Calculated properties

With rVV10, we obtain for IrMn (space group P4/mmm) a net moment m per formula unit of 0.00 μB.

With optPBE-vdW, we obtain for AlNi8 (space group I4/mmm) a total magnetic moment per formula unit of 2.71 μB.

Calculations on WMo3Ni4O16 (space group C2) with LAK (remark: another spin order may be lower) yield a magnetic moment per formula unit of 7.97 μB.

With DFT-HSE06, we obtain for AcLaH2Cl4 (space group Pm) a total spin moment of 0.00 μB per formula unit.

Calculations on GaCu2BS4 (space group I-4) with r2SCANh yield a magnetic moment of 0.00 μB/formula unit.

With DFT-PBEsol, we obtain for IrCo12Ga3 (space group P4/mmm) (remark: another spin order may be lower) a net magnetic moment of 12.63 μB per formula unit.

Calculations on Ta2NiCl12 (space group P-1) with DFT-PBEsol (remark: another spin order may be lower) yield a total magnetic moment of 2.00 μB/formula unit.

With r2SCAN+rVV10, we obtain for AsTe3 (space group P321) a total magnetic moment per formula unit of 0.00 μB.

With SCAN+rVV10, we obtain for scheelite-type neodymium(III) arsenate (remark: other calculations of this phase find no net moment) a net moment of 3.0 μB/formula unit.

Calculations on MoMgF6 (space group C2/m) with DFT (LDA) (remark: other calculations of this phase find no net moment) yield a total spin moment of 2.0 μB per formula unit.

Calculations on AlGa3N4 (space group Cm) with B3LYP yield a total spin moment per formula unit of 0.00 μB.

Calculations on In2Co3B2 (space group Cmmm) with DFT-HSE06 (remark: another spin order may be lower) yield a net moment m per formula unit of 3.46 μB.

With r2SCAN+U, we obtain for V17SiO45 (space group Cm) (remark: the magnetic order is undecided) a net moment per formula unit of 1.00 μB.

With WC, we obtain for MnW (space group Cmmm) (remark: another spin order may be lower) a magnetic moment of 1.34 μB/formula unit.

Calculations on WSr3Te5 (space group P-1) with DFT-r2SCAN yield a magnetic moment per formula unit of 0.00 μB.

With DFT-r2SCAN, we obtain for BaTaAg (space group Pmmn) a total magnetic moment of 0.00 μB per formula unit.